DFT results

compound  symmetry  case  method  calculated electronic band gap [eV]
orthorhombic InTaN  Pmc2_1  -  r²SCAN  0.00
tetragonal InAl2P3  I-4m2  under 8 GPa pressure  HSE  2.10
rhombohedral ZnAlPTe  R3m  -  LC-ωPBE  6.41
RbK2OsO4  I-4m2  -  HSE  1.76